Simulation summary

orthorhombic SbSeTa8 (Pmm2) by r2SCAN meta-GGA → conventional cell volume 372.8 Å³, number of atoms in the cell 20, volume per atom 18.64 Å³